PET-OMat-S (machine-learned potential) gives AgLi₂Sn (F4̄3m, #216) a unit cell volume (Z = 4) of 286.3 Å³ and a volume per atom of 17.89 Å³. DFT (LDA) gives Ca2CuO3 (Immm) a unit cell volume of 142.2 Å³, a number of formula units Z of 2 and a volume per atom of 11.85 Å³. DFT-r2SCAN predicts that Ga5Ge3 (P-43m) has a cell volume V of 191.5 Å³ and a number of atoms in the cell of 8. r²SCAN+rVV10 gives Be₂Mn₄Ni₄P (P4/nmm, #129) a cell volume (22 atoms) of 246.0 Å³ and a volume per atom of 11.18 Å³. DFT-r2SCAN predicts that Hg₃MgSe₄ (Fmm2, #42) has a cell volume of 919.8 Å³, a number of atoms in the cell of 32 and a volume per atom of 28.74 Å³. DFT-r2SCAN gives AlCuIr₂ (P4mm, #99) a unit-cell volume of 52.91 Å³ and a number of formula units Z of 1. optB88-vdW gives FeB-type HfB (Pnma) a unit cell volume of 104.0 Å³ and a number of formula units Z of 4. DFT-r2SCAN predicts that CaCu5-type Cu₅Sr has a cell volume V of 94.06 Å³, a number of formula units Z of 1 and a volume per atom of 15.68 Å³. DFT-r2SCAN gives CrCuF₅ (C2/c, #15) a unit cell volume (28 atoms) of 337.1 Å³. DFT-PBEsol predicts that cubic disodium sulfide has a cell volume V of 275.4 Å³ and a number of formula units Z of 4. BEEF-vdW predicts that Al₈Ni₃Rh₃Ru₂ (P4/mmm, #123) has a volume of the conventional unit cell (Z = 1) of 209.9 Å³. DFT-PBEsol gives MnPd₅ (Cmmm, #65) a volume of the conventional unit cell of 172.6 Å³, a number of atoms in the cell of 12 and a volume per atom of 14.38 Å³. DFT-PBEsol gives Br₂GeI₂Rb₂ (I4/mmm, #139) a cell volume (Z = 2) of 534.0 Å³. GFN1-xTB (tight binding) gives AlGaInP₃ (Imm2, #44) a unit cell volume of 277.6 Å³ and a number of atoms in the cell of 12. r²SCAN+rVV10+SOC gives GeLiNaPbS₄ (I4̄, #82) a volume of the unit cell (Z = 2) of 347.9 Å³. rev-vdW-DF2 predicts that CrPt3Se8 (C2/m) has a unit cell volume (Z = 2) of 494.1 Å³ and a volume per atom of 20.59 Å³. WC gives AuSi₂SrZn (I4̄m2, #119) a unit cell volume (Z = 2) of 189.9 Å³. DFT-PBEsol predicts that LiNa₃O₈S₂ (C2, #5) has a unit cell volume of 406.0 Å³, a number of atoms in the cell of 28 and a volume per atom of 14.50 Å³. DFT-PBE gives SnSi2 (I4/mmm) a unit cell volume of 118.6 Å³ and a number of atoms in the cell of 6. DFT-PBE predicts that K2CrMoO2F4 (C2/m) has a unit cell volume (Z = 2) of 298.2 Å³. DFT-r2SCAN gives AgAuLa₂ (Pmn2₁, #31) a cell volume of 224.5 Å³ and a number of atoms in the cell of 8. DFT-PBEsol gives CeFSe (P4/nmm, #129) a unit cell volume (Z = 2) of 113.5 Å³. r²SCAN+U predicts that CaF₇NiY (P6₃mc, #186) has a unit cell volume of 334.0 Å³, a number of formula units Z of 2 and a volume per atom of 16.70 Å³. HSE06+D3(BJ) gives HfPt2S5Se (P3m1) a unit cell volume (9 atoms) of 169.5 Å³ and a volume per atom of 18.83 Å³.